Computed values

At the DFT (r2SCAN) level, ScPt4In3 (#139) shows a theoretical band gap of 0.00 eV.
According to r2SCAN+rVV10, TaNi2Te2 (#62) has a layer spacing in the crystal of 8.66 Å and a shortest contact between layers of 3.91 Å.
At the r2SCAN+rVV10 level, ReTe2 (#2) shows an energy above hull of 57 meV/atom, a cohesive energy of 4.44 eV/atom, a density of 9.47 g/cm³ and a formation energy with spin-orbit coupling of -0.075 eV/atom. Experiment gives ReTe2 (orthorhombic, Pbca) a density of 9.712 g/cm³ (X-ray density).
At the HSE06 with spin–orbit coupling level, n-type carriers in MgCd2O3 (#164) shows a Seebeck coefficient at 300 K (doping 1e+18 per cm³) of -303 μV/K, a Seebeck coefficient at 300 K (doping 1e+19 per cm³) of -128 μV/K and a Seebeck coefficient at 300 K (doping 1e+20 per cm³) of -34 μV/K.
According to DFT (r2SCAN), Zr6NiAu2 (#189) has a states at the Fermi level of 1.33 per eV per atom.
At the hybrid DFT (HSE06) level, L12 Pt3Cd ((001) in-plane biaxial strain of +1.6%) shows a theoretical band gap of 0.00 eV.
According to MACE-MPA-0 (machine-learned potential), CsK2AsO4 (#121) has a shear modulus (Hill average) of 9.78 GPa, a Young's modulus (Hill average) of 26.55 GPa, an elastic constant C11 of 60.45 GPa, an elastic constant C12 of 16.48 GPa, an elastic constant C13 of 26.92 GPa and an elastic constant C33 of 30.82 GPa.
According to DFT (r2SCAN), a random solid solution of RuSi0.375Ge0.625 (#198) has a mixing energy of 10.9 meV/atom, an interaction parameter of 0.093 eV per shared site, a density of 9.43 g/cm³ and a volume above Vegard's law of 0.1 %.